Simulation summary

* Pd2CuIn [P4/mmm, tetragonal], +1% (110) biaxial strain: PET-OMat-S (machine-learned potential) energy difference ΔE with respect to the unstrained lattice 2.048 meV atom⁻¹, ⟨σ∥⟩ (tension positive) 2.074 GPa
* B4 MgSe, free holes: PBEsol on HSE06 bands+SOC (remark: The power factor isn't converged with the carriers' mesh of wavevectors) drift mobility along the a axis at 300 K 12 cm2/V·s, drift mobility along the c axis at 300 K 30 cm2/V·s
* CaMg3(CO3)4 [R32]: r2SCAN elastic stiffness constant C11 231 GPa, elastic stiffness constant C12 99.0 GPa, elastic stiffness constant C13 60.4 GPa, elastic stiffness constant C33 136 GPa, elastic stiffness constant C44 38.3 GPa, elastic stiffness constant C14 23.3 GPa
* Cu2Pd8GaRh2Te20Cl3 [P-3m1, trigonal]: r2SCAN+rVV10 computed electronic band gap 0.0 eV
* TlHgVCl4 [P21/m, monoclinic]: r2SCAN+U+rVV10 magnitude of ms(V) with SOC 1.65 μ_B, net spin moment with SOC 2.00 μB per formula unit
* P-3m1 PtS2(0001) on P-3m1 BaMg2Sb2(0001): r2SCAN+rVV10 W_sep 0.523 J m-2, minimum interfacial distance 2.61 Å, interfacial dipole 0.937 eV
* Y2GeCl2 [P-3m1, trigonal], free-standing 2D crystal, 2L: r2SCAN+D3(BJ) computed lowest direct band-gap energy E_dir 0.772 eV
* Ag2SnTe3 [Cmc21, orthorhombic], Sn-119 Mossbauer data: r2SCAN+rVV10 tin isomer shift referenced to SnO2 or CaSnO3 1.99 mm/s, Mössbauer quadrupole splitting of tin 0.91 mm/s, principal EFG component Vzz at the Sn site -10.1 ×10²¹ V/m², electric field gradient asymmetry η at the tin nucleus 0.75